First-principles data

According to HSE06, the AgInSeS (010) surface [Cc] (terminated by InSeS over Ag, from the bulk band edges) has a surface electron affinity χ of 4.94 eV.
At the HSE06 level, the α-CaAlF₅ (112̄) surface (terminated by F over F and F, from the bulk band edges) shows a surface electron affinity χ of 0.88 eV.
According to r2SCAN, the Mg₂ZnO₃ (101̄2) surface [P3̄m1] (terminated by Mg₂ZnO₃ over Mg₂ZnO₃, from the bulk band edges) has a surface electron affinity χ of 1.41 eV.
According to HISS, a sheet of Bi2Se2Te [R3m] (3 layers) (remark: doubtful) has a surface electron affinity χ of 4.44 eV.
According to r²SCAN+rVV10, the AgAlTeSe (110) surface [I2₁2₁2₁] (terminated by Se over AgAl, from the bulk band edges) has a surface electron affinity χ of 4.18 eV.
At the r2SCAN level, the YPS₄ (112) surface [I4₁/acd] (terminated by S over a half layer of S and S, from the bulk band edges) shows a surface electron affinity χ of 4.22 eV.
According to r²SCAN+rVV10, the BiCuSe₂ (102) surface [Pnma] (terminated by Se over 2 Cu, from the bulk band edges) has a surface electron affinity χ of 4.34 eV.
At the HSE06 level, the ε-Bi₂O₃ (110) surface (terminated by BiO over BiO and 2 O, from the bulk band edges) shows a surface electron affinity χ of 2.42 eV.
At the LDA level, the point defect Br_Cl in a sheet of CdClI (1 out of 12) shows an electron affinity χ of 3.43 eV.
According to HSE06, a (001)-oriented surface of CsVO₂(SeO₃) [P2₁] (terminated by O over Se and Cs, from the bulk band edges) has a surface electron affinity χ of 2.57 eV.
At the HSE06 level, the Cr₂SnTeO₈ (100) surface [Cmmm] (terminated by 2 O over Cr₂SnTeO₄, from the bulk band edges) shows a surface electron affinity χ of 4.45 eV.
According to N12-SX, a (112̄0) surface slab of ScTlGeCl₆ (~10 Å thick, indexed on the ordered crystal's axes, outermost Cl replaced by Br) has an electron affinity χ of 2.99 eV.